At the r2SCAN+rVV10 level, MgSnTe2 in R-3m shows a formation energy per atom of -0.6 eV atom⁻¹.